Computed values

compound & symmetry & system & method & remark & result \\
\hline
Mg2CrN3 & P-1 & - & r²SCAN & - & site magnetic moment (max.) 1.08 Bohr magnetons; saturation magnetisation μ_0M_s 0.20 T; absolute spin polarisation at the Fermi level 100 %; ferromagnetic stabilization energy relative to the lowest competing magnetic order 69 meV per magnetic atom \\
tetragonal HfTa$_{2}$Ir$_{9}$ & P4/mmm & - & r²SCAN & - & shear modulus 207 GPa; elastic modulus 515 GPa; Poisson's ratio (μ) 0.24; mass density 21 g/cc; bulk modulus −V(∂P/∂V) 332 GPa; Ranganathan–Ostoja-Starzewski anisotropy index 0.35 \\
monoclinic Mg$_{2}$AgZn$_{2}$Hg & C2/m & ε$_{biax}$ = +1.5% in the (001) plane & HSE & without LO-TO splitting & highest Γ-point phonon frequency 235 cm-1 \\
tetragonal FeCo$_{4}$Ir$_{15}$ & P4/mmm & - & r²SCAN & - & Fe 3d PDOS at E$_{F}$ (states/eV/Fe atom) 0.51; Co 3d PDOS at E$_{F}$ (states/eV/Co atom) 0.89; Ir 5d PDOS at E$_{F}$ (states/eV/Ir atom) 0.83 \\
hexagonal Sc$_{3}$ZnO & P6$_{3}$/m & - & MACE-MPA-0 (machine-learned potential) & - & frequency of the lowest Γ-point optical mode (negative values denote imaginary frequencies) 104.7 cm-1 \\
hexagonal BaGa$_{2}$O$_{4}$ (barium gallate) & P6$_{3}$22 & - & G0W0 from r2SCAN & - & calculated G0W0 band gap 5.66 eV \\
monoclinic TlCd$_{2}$InCl$_{8}$ & C2/m & - & r2SCAN+rVV10 & - & VB1–VB2 splitting 0.48 eV \\
rhombohedral Ba$_{2}$HgO$_{3}$ & R$\bar{3}$m & - & r²SCAN & - & energy above hull (E$_{hull}$) 8 meV/atom; atomisation energy per atom 4.27 eV/atom; mass density 6.38 g/cc; energy of formation including the spin-orbit interaction -2.106 eV/atom \\
Fe5Al8 & I-43m & dilute Ga solute & r²SCAN & it replaces Al & solution energy at the solubility limit 0.07 eV; volume change ΔV 0.1 Å³ per solute atom \\
monoclinic Y$_{2}$Cr$_{4}$Ga$_{3}$N$_{3}$ & C2/c & - & r²SCAN & - & separation of the two highest valence bands in the VBM spin channel 0.06 eV \\
Hg5SeTe4 & I-4m2 & - & GGA-PBEsol & - & frequency of the lowest Γ-point optical mode (negative values denote imaginary frequencies) 17.50 cm-1 \\
orthorhombic Y$_{4}$CuAu$_{3}$ & Pmm2 & - & r²SCAN & - & Y 4d PDOS at E$_{F}$ (states/eV/Y atom) 0.99; Cu 3d PDOS at E$_{F}$ (states/eV/Cu atom) 0.051; Au 5d PDOS at E$_{F}$ (states/eV/Au atom) 0.044 \\
tetragonal Zr$_{5}$FeSb$_{2}$ & I4/mcm & - & r²SCAN & - & volume 21.3 Å3/atom \\
trigonal Sr$_{6}$N$_{3}$Br$_{2}$F & P$\bar{3}$m1 & - & r²SCAN & - & EFG tensor eigenvalue V$_{zz}$ for Br 7.93 ×10²¹ V/m²; (V$_{xx}$ − V$_{yy}$)/V$_{zz}$ at the Br site 0.00; modulus of the bromine nuclear quadrupole coupling e²Qq/h 59.2 MHz; highest NQR transition frequency for Br 29.6 MHz; EFG tensor eigenvalue V$_{zz}$ for F -1.31 ×10²¹ V/m²; (V$_{xx}$ − V$_{yy}$)/V$_{zz}$ at the F site 0.00 \\
orthorhombic RbSm$_{2}$CuS$_{4}$ & Cmcm & evaluated at temperature T = 600 K & r²SCAN & - & phonon thermal conductivity (κ$_{ph}$) 1.3 W/(m K); k$_{L}$ (no isotope scattering) 1.3 W/(m K); lattice thermal conductivity including grain-boundary scattering (100 nm grains) 1.1 W/(m K); phononic thermal diffusivity 0.79 mm²/s; isochoric volumetric heat capacity 1.66 MJ/(m³ K); heat-capacity-weighted anharmonic linewidth (% of frequency) 5.2 \\
trigonal Sc$_{2}$InN$_{3}$ & P$\bar{3}$m1 & - & HSE & - & calculated direct band gap 3.305 eV \\
orthorhombic Ga$_{5}$AlN$_{6}$ & C222 & neutral interstitial N (N$_{i}$), 24-atom supercell & vdW-DF & - & total spin moment m$_{s}$ of the cell 1 Bohr magnetons; maximum spin magnetic moment on a single atom 0.529 Bohr magnetons \\
LiCa3RuO6 & R-3c & - & r²SCAN & - & modulus of the calcium nuclear quadrupole coupling e²Qq/h 1.57 MHz; highest NQR transition frequency for Ca 0.334 MHz; EFG tensor eigenvalue V$_{zz}$ for Ru -0.34 ×10²¹ V/m²; (V$_{xx}$ − V$_{yy}$)/V$_{zz}$ at the Ru site 0.00; modulus of the ruthenium nuclear quadrupole coupling e²Qq/h 3.80 MHz; highest NQR transition frequency for Ru 1.14 MHz \\
Nb4AuAlC2 & P-6m2 & - & r²SCAN & metallic, and in good metals electrons carry most of the heat & Wiedemann–Franz estimate of κ$_{e}$ at T = 300 K 25 W/(m K); Pugh's ductility index (B/G) 1.91; longitudinal sound velocity 6.19 km s⁻¹; v$_{t}$ 3.44 km s⁻¹; Debye velocity 3.83 km s⁻¹; T$_{D}$ 465 K; minimum lattice contribution to the thermal conductivity 1.2 W/(m K) \\
InAl2P2Bi & Cm & - & GGA-PBEsol & - & shear modulus (VRH average) 32.26 GPa; polycrystalline Young's modulus (Hill) 82.74 GPa; polycrystalline Poisson's ratio ν (Hill average) 0.282; polycrystalline longitudinal elastic wave velocity v$_{l}$ 4.700 km s⁻¹; transverse elastic wave velocity in the polycrystal 2.588 km s⁻¹ \\
MnP-type nickel monosilicide & Pnma & H at an interstitial site (H$_{i}$) & revTPSS & in a cell of 16 atoms & H binding energy (one added atom) -1.25 eV; relaxation volume of one H interstitial 3.2 Å³ \\
monoclinic Cs$_{2}$PbBr$_{4}$ & C2/m & ε$_{biax}$ = -2% in the (010) plane & r²SCAN & - & frequency of the lowest Γ-point optical mode (negative values denote imaginary frequencies) 31.84 cm-1; relative permittivity ε$_{r}$ (electronic contribution, averaged over directions) 3.410; mean long-wavelength refractive index 1.847 \\
monoclinic TcIBr$_{3}$ & Cc & - & HSE & - & calculated minimum vertical gap between the valence and conduction bands 1.84 eV \\
Er$_{0.6}$La$_{0.4}$O$_{1.5}$ on 4H-SiC & - & - & dielectric-dependent PBE0 & a learned potential made the glass; 4f levels left out & calculated dielectric film band gap (E$_{g}$) 5.448 eV \\